Calculated properties

With r2SCAN+rVV10 with HSE06 band edges, we obtain for Te vacancy in SrCa3Te4 (space group Cmmm) (site 4i at 0 0.25 0) (remark: further charges may be stable) a charge-state transition level (2+/1+) referenced to the VBM of 1.06 eV, a charge-state transition level (2+/1+) under the CBM of 1.26 eV, a charge-state transition level (1+/0) referenced to the VBM of 1.94 eV and a charge-state transition level (1+/0) under the CBM of 0.37 eV.

With hybrid DFT (HSE06), we obtain for K on Ba's site in Ba3InSe4Br (space group I4/mcm) (site 8h at 0.15 0.65 0) a charge-state transition level (1+/1-) referenced to the VBM of 0.72 eV and a charge-state transition level (1+/1-) under the CBM of 2.43 eV.